{"compound": "hexagonal CePdAl", "space_group": "P-62m", "method": "r2SCAN", "spectral extent of optical hyperbolicity [eV]": 0.00, "mean ε2 over 800–2500 nm (interband only, no Drude term)": 39}